DFT results

r2SCAN (on a learned potential's structures, which DFT didn't relax again where its forces were small, with any size correction from that potential's own relaxations) predicts that orthorhombic indium(III) tungstate (remark: here with no correction for the supercell's size) has a migration barrier for interstitial Cu along the easiest path of 0.597 eV.